First-principles data

We ran r2SCAN on GdC6 [P6/mmm] and found that its density is 5.14 g/cm^3, its cohesion energy is 7.15 eV atom⁻¹ and its electronic density of states at the Fermi level N(E<sub>F</sub>) is 0.15 per eV per atom.
When Cr3 Gd2 Pt15 [R-3m] is calculated with r2SCAN, the density is 17.69 g/cm^3, the cohesion energy is 5.74 eV atom⁻¹ and the electronic density of states at the Fermi level N(E<sub>F</sub>) is 0.99 per eV per atom.
When Er1 I1 Se1 [Pmmn] is calculated with vdW-DF-cx, the density is 6.15 g/cm^3 and the signed distance to the hull of all other phases (positive above) is 6 meV/atom.
We ran r2SCAN on (H<sub>3</sub>O)Cs<sub>3</sub>(SO<sub>4</sub>)<sub>2</sub>·H<sub>2</sub>O [P1] and found that its density is 3.25 g/cm^3, its signed distance to the hull of all other phases (positive above) is 11 meV/atom and its cohesion energy is 4.01 eV atom⁻¹.
When Ag1 P2 S6 V1 [P2/c] is calculated with r2SCAN, the density is 3.17 g/cm^3, the signed distance to the hull of all other phases (positive above) is -16 meV/atom and the cohesion energy is 3.74 eV atom⁻¹.
When As2 Ba1 Li2 Zn1 [C2/m] is calculated with PBE, the density is 4.58 g/cm^3, the signed distance to the hull of all other phases (positive above) is 36 meV/atom and the cohesion energy is 2.79 eV atom⁻¹.
We ran r2SCAN on Co5 Zr1 [F-43m] and found that its density is 8.45 g/cm^3, its cohesion energy is 4.99 eV atom⁻¹ and its electronic density of states at the Fermi level N(E<sub>F</sub>) is 1.00 per eV per atom.
We ran PBEsol on C2 Ta1 Ti1 [P4/mmm] ((1+1) SL) and found that its density is 10.03 g/cm^3, its average nearest-neighbor distance is 2.179 angstrom, its a-axis length is 3.099 angstrom, its lattice parameter c is 4.358 angstrom, its average bond length from Ta to its 6 closest atoms is 2.187 angstrom and its average bond length from Ti to its 6 closest atoms is 2.187 angstrom.
When Ag1 Cu1 In2 Se4 [I-4] is calculated with r2SCAN+rVV10, the density is 5.76 g/cm^3, the signed distance to the hull of all other phases (positive above) is 4 meV/atom and the cohesion energy is 3.44 eV atom⁻¹.
When ordered CoI<sub>0.5</sub>Br<sub>2.5</sub> [Fdd2] is calculated with r2SCAN+rVV10, the density is 5.36 g/cm^3, the signed distance to the hull of all other phases (positive above) is 57 meV/atom and the cohesion energy is 2.76 eV atom⁻¹.
When B1 Rh1 Ta1 [Pnma] is calculated with r2SCAN, the density is 13.35 g/cm^3, the signed distance to the hull of all other phases (positive above) is 112 meV/atom, the cohesion energy is 7.15 eV atom⁻¹ and the electronic density of states at the Fermi level N(E<sub>F</sub>) is 0.62 per eV per atom.
We ran PBE on C1 Cs3 O8 V1 [Cm] and found that its density is 3.75 g/cm^3, its signed distance to the hull of all other phases (positive above) is 42 meV/atom and its cohesion energy is 4.78 eV atom⁻¹.
We ran vdW-DF3-opt2 on BiGaO3 [Cm] and found that its density is 8.25 g/cm^3 and its signed distance to the hull of all other phases (positive above) is 10 meV/atom.
When FeThI5Br [P1] is calculated with r2SCAN+U+rVV10, the density is 4.95 g/cm^3 and the signed distance to the hull of all other phases (positive above) is 60 meV/atom.
We ran r2SCAN+rVV10 on α-germanium(II) sulfide and found that its density is 4.12 g/cm^3, its signed distance to the hull of all other phases (positive above) is 20 meV/atom and its cohesion energy is 3.85 eV atom⁻¹. Measurements on it find a density of 4.24 g/cm³ (single crystal, 298 K) and a cohesive energy of 715 kJ/mol, or 3.71 eV per atom (heats of formation).
When Ge1 Nb1 Zr1 [I4/mmm] is calculated with r2SCAN, the density is 7.63 g/cm^3, the signed distance to the hull of all other phases (positive above) is -62 meV/atom, the cohesion energy is 6.11 eV atom⁻¹ and the electronic density of states at the Fermi level N(E<sub>F</sub>) is 0.45 per eV per atom.
When SrOs2O6 [C2/m] is calculated with r2SCAN, the density is 8.07 g/cm^3, the signed distance to the hull of all other phases (positive above) is 19 meV/atom and the cohesion energy is 5.56 eV atom⁻¹.
We ran r2SCAN on C4 N4 Si7 [P3m1] and found that its density is 3.20 g/cm^3, its signed distance to the hull of all other phases (positive above) is 96 meV/atom and its cohesion energy is 6.15 eV atom⁻¹.
When I4 Mn1 Pb1 [P2/m] is calculated with r2SCAN+U+rVV10, the density is 5.57 g/cm^3 and the signed distance to the hull of all other phases (positive above) is 19 meV/atom.
When Co2 Hf3 Ru1 Sn3 [P-62m] is calculated with r2SCAN, the density is 11.50 g/cm^3, the signed distance to the hull of all other phases (positive above) is 46 meV/atom, the cohesion energy is 5.37 eV atom⁻¹ and the electronic density of states at the Fermi level N(E<sub>F</sub>) is 0.38 per eV per atom.
We ran r2SCAN+rVV10 on L21 Fe<sub>2</sub>TiSi and found that its density is 6.97 g/cm^3, its signed distance to the hull of all other phases (positive above) is -50 meV/atom and its cohesion energy is 5.45 eV atom⁻¹.
We ran PBE on Au2 Be1 Fe1 [P4mm] and found that its density is 13.81 g/cm^3, its signed distance to the hull of all other phases (positive above) is 16 meV/atom, its cohesion energy is 3.77 eV atom⁻¹ and its electronic density of states at the Fermi level N(E<sub>F</sub>) is 0.47 per eV per atom.
We ran r2SCAN+rVV10 on N1 S1 Ta1 [P3m1] and found that its density is 7.62 g/cm^3 and its cohesion energy is 6.54 eV atom⁻¹.
We ran r2SCAN on Ge4 Ta2 W1 Yb2 [P2<sub>1</sub>/c] and found that its density is 12.14 g/cm^3, its cohesion energy is 5.34 eV atom⁻¹ and its electronic density of states at the Fermi level N(E<sub>F</sub>) is 0.813 per eV per atom.
We ran r2SCAN on spinel MgRh<sub>2</sub>O<sub>4</sub> and found that its density is 6.26 g/cm^3, its signed distance to the hull of all other phases (positive above) is -8 meV/atom and its cohesion energy is 4.92 eV atom⁻¹.
When Hg1 Mg2 Se1 Te2 [I-4m2] is calculated with PBEsol, the density is 5.179 g/cm^3, the average nearest-neighbor distance is 2.697 angstrom, the a-axis length is 4.500 angstrom, the lattice parameter c is 18.47 angstrom and the average Mg-site bond length (4 nearest neighbors) is 2.691 angstrom.
We ran r2SCAN+rVV10 on PtICl [P-1] and found that its density is 7.10 g/cm^3 and its cohesion energy is 3.30 eV atom⁻¹.
We ran PBEsol on Hg2 Ho1 [P6/mmm] and found that its density is 13.88 g/cm^3 and its electronic density of states at the Fermi level N(E<sub>F</sub>) is 0.54 per eV per atom.
We ran PBE on Cs4 S1 [Pm-3m] and found that its density is 2.60 g/cm^3, its signed distance to the hull of all other phases (positive above) is 109 meV/atom, its cohesion energy is 1.69 eV atom⁻¹ and its electronic density of states at the Fermi level N(E<sub>F</sub>) is 0.45 per eV per atom.
When As1 Ge3 Rb1 S5 [P1] is calculated with r2SCAN+rVV10, the density is 3.55 g/cm^3, the signed distance to the hull of all other phases (positive above) is 27 meV/atom and the cohesion energy is 3.70 eV atom⁻¹.
When As2 Ca4 Mn2 Se3 [P-3m1] is calculated with r2SCAN+rVV10, the density is 4.17 g/cm^3 and the cohesion energy is 4.41 eV atom⁻¹.
When Ga2MoO6 [P-31m] is calculated with r2SCAN+rVV10, the density is 6.18 g/cm^3 and the cohesion energy is 5.30 eV atom⁻¹.